First-principles data

| compound | space group | system | theory | result |
|---|---|---|---|---|
| rhombohedral Sc4IrZnGa2 | R-3m | (10-11) surface, top layer Zn, then Sc | r2SCAN | electron work function 3.94 eV |
| orthorhombic LiZn(SO4)F | Pnma | (101) surface, top layer a half-occupied layer of Li, then F, from the bulk band edges | r2SCAN | valence band maximum below the vacuum level 6.72 eV |
| tetragonal La2TiRh4Sb3 | P-4m2 | - | r2SCAN | C11 179 GPa; C12 71.8 GPa; C13 111 GPa; C33 180 GPa; C44 41.1 GPa; C66 34.4 GPa |
| rhombohedral InTiS2 | R-3m | - | r2SCAN | density of electronic states at εF 0.53 per eV per atom |
| tetragonal CaBi | P4/mmm | - | r²SCAN+rVV10 | cell volume per atom 30.2 Å^3/atom |
| monoclinic Pb2Tc3O8 | P2/m | - | HSE06 | calculated lowest direct bandgap 2.17 eV; ρ 8.69 g/cm3; formation energy with respect to competing phases 82 meV per atom |
| Ca5PoSe4 | I4/m | - | r²SCAN+rVV10 | NN Ca–Se separation 2.90 Å; NN Ca–Po separation 3.03 Å |
| orthorhombic LaMoN3 | Ama2 | - | HSE06 | lowest zone-centre optic mode frequency (negative when imaginary) 47.22 cm^-1 |
| triclinic C14H17N3O4S | P-1 | - | r²SCAN+rVV10 shifted to the HSE06 gap | calculated absorption edge offset above Eg 0.08 eV; energy at which direct absorption first reaches 10 per micrometre 2.89 eV; direct absorption coefficient at 589 nm 0.00 per μm; ideal solar cell efficiency for a 0.5 μm thick absorber with direct absorption only 5.6 % |
| orthorhombic GeSbSe | Pnna | evaluated at temperature T = 300 K | r²SCAN+rVV10 | κL 1.9 W/(m·K); phonon thermal conductivity of the isotopically pure crystal 2.0 W/(m·K); lattice thermal conductivity at a grain size of 100 nm 1.2 W/(m·K); lattice component of thermal diffusivity 1.5 mm²/s; isochoric volumetric heat capacity 1.33 MJ/(m³ K); heat-capacity-weighted relative anharmonic linewidth (% of phonon frequency) 1.2 |
| hexagonal SrTiAsO | P63mc | - | r2SCAN | mean Bader atomic volume of strontium 18.7 Å³; mean Bader atomic volume of titanium 12.3 Å³; mean Bader atomic volume of arsenic 36.9 Å³; mean Bader atomic volume of oxygen 18.1 Å³ |
| SrSi/Si (111), with Li segregation | - | - | r2SCAN | γ_int 0.23 J/m2 |
| tetragonal Pd5GeAs | P4/mmm | - | r2SCAN | mean imaginary part of the interband dielectric function from 800 to 2500 nm 35 |
| monoclinic Cs2ZnNp2S6 | C2/m | - | r²SCAN+rVV10 | net magnetization 0.00 Bohr magnetons per atom |
| cubic Ta3MnAl2C | Fd-3m | - | r2SCAN | NN Ta–C separation 2.20 Å; NN Mn–Al separation 2.53 Å |
| rhombohedral Al5As2P3 | R3m | biaxially strained by +1.5% in the (0001) plane, cell otherwise fixed | r²SCAN+D4 | E(ε) − E(0) 6.195 meV per atom; avg. in-plane stress (+ = tension) 3.014 GPa |